Calculated properties

1. monoclinic Fe₃Pd [C2/m, #12]: MACE-MPA-0 (machine-learned potential) cell volume (Z = 4) 208.6 Å³
2. tetragonal N₂PbTi [P4/nmm, #129]: PET-OMAD-S (machine-learned potential) cell volume 111.7 Å³, number of formula units Z 2
3. MoCo2Al [Fm-3m]: PET-OMat-S (machine-learned potential) cell volume 203.8 Å³, number of atoms in the cell 16, volume per atom 12.74 Å³
4. tetragonal ClOY [P4/nmm, #129]: SevenNet-l3i5+D3(BJ) (machine-learned potential) cell volume (6 atoms) 100.6 Å³
5. Sc2Sb [P4/nmm]: DFT-PBEsol cell volume (6 atoms) 134.4 Å³, volume per atom 22.41 Å³
6. orthorhombic Al₄NP₂Sb [Amm2, #38]: DFT (r2SCAN) cell volume (16 atoms) 311.1 Å³
7. rhombohedral Na₂NbO₆Ta [R3, #146]: MACE-MPA-0 (machine-learned potential) cell volume (hexagonal axes) 372.2 Å³, number of formula units Z 3, volume per atom 12.41 Å³
8. hexagonal Ga₆LaY [P-6m2, #187]: DFT (r2SCAN) cell volume 163.5 Å³, number of atoms in the cell 8
9. antiperovskite Cr3GaN [Pm-3m]: DFT (r2SCAN) cell volume 55.01 Å³, number of atoms in the cell 5
10. triclinic F₃₁Ge₁₆H [P1, #1]: r²SCAN+D4 cell volume 748.3 Å³, number of formula units Z 1, volume per atom 15.59 Å³
11. monoclinic AlCuTe₂ [P2₁/c, #14]: r²SCAN+rVV10 cell volume (16 atoms) 430.4 Å³
12. tetragonal In₂MnSc₃ [P4/mmm, #123]: DFT-PBEsol cell volume 116.6 Å³, number of formula units Z 1
13. monoclinic Co₂Fe₃Ni₆Pt [Pm, #6]: PET-OMat-S (machine-learned potential) cell volume 138.0 Å³, number of formula units Z 1
14. trigonal BaCl₂ [P-3m1, #164]: PET-OMat-S+D3(BJ) (machine-learned potential) cell volume (3 atoms) 110.6 Å³, volume per atom 36.87 Å³
15. cubic H₃KMg [Pm-3m, #221]: DFT-PBEsol cell volume (5 atoms) 62.81 Å³
16. Heusler MnRh₂Sn [Fm-3m, #225]: r²SCAN+rVV10 cell volume (Z = 4) 241.8 Å³
17. orthorhombic Ga₄HoPd [Cmcm, #63]: BEEF-vdW cell volume 451.7 Å³, number of formula units Z 4
18. HgPtS2 [C2/m]: r²SCAN+rVV10 cell volume 171.0 Å³, number of atoms in the cell 8, volume per atom 21.38 Å³
19. trigonal Bi₂Ca₄O₉ [P-3c1, #165]: hybrid DFT (HSE06) cell volume 431.7 Å³, number of atoms in the cell 30
20. hexagonal Co₆NbW [P-6m2, #187]: DFT (r2SCAN) cell volume 91.37 Å³, number of atoms in the cell 8, volume per atom 11.42 Å³
21. monoclinic Cr₂FeS₄ [C2/m, #12]: CHGNet 0.3.0 (machine-learned potential) cell volume 190.8 Å³, number of formula units Z 2, volume per atom 13.63 Å³
22. tetragonal Al₃Pd₂Ti [P4/mmm, #123]: DFT (r2SCAN) cell volume (Z = 1) 89.10 Å³
23. monoclinic AlKO₄V [Cm, #8]: PBE+U cell volume 471.0 Å³, number of formula units Z 4
24. triclinic Br₁₁Cu₂Li₄Na₃ [P-1, #2]: DFT (r2SCAN) cell volume 514.6 Å³, number of atoms in the cell 20, volume per atom 25.73 Å³
25. hexagonal BGaInN₃ [P6₃/m, #176]: rev-vdW-DF2 cell volume (Z = 2) 168.1 Å³, volume per atom 14.01 Å³
26. HfZr3Si4 [Pmm2]: DFT-PBE cell volume 145.5 Å³, number of formula units Z 1
27. WC-type SZr: hybrid DFT (HSE06) cell volume (Z = 1) 35.13 Å³, volume per atom 17.56 Å³
28. trigonal Ag₂Cu₇ [P-31m, #162]: PET-OMat-S (machine-learned potential) cell volume 119.1 Å³, number of atoms in the cell 9, volume per atom 13.24 Å³
29. hexagonal CuSe₂Ti₃Zr₃ [P-62m, #189]: DFT (r2SCAN) cell volume (9 atoms) 157.8 Å³, volume per atom 17.53 Å³
30. tetragonal Bi₂GdNi [P4/nmm, #129]: DFT (r2SCAN) cell volume (8 atoms) 194.8 Å³, volume per atom 24.35 Å³
31. monoclinic CuF₆PdSr [C2, #5]: r²SCAN+U cell volume 269.8 Å³, number of atoms in the cell 18
32. monoclinic O₄PdS [C2/c, #15]: hybrid DFT (HSE06) cell volume (24 atoms) 355.4 Å³, volume per atom 14.81 Å³